DFT results

At the r2SCAN meta-GGA level, Co3In2Sn2 (space group Immm) shows a bulk modulus of 119 GPa.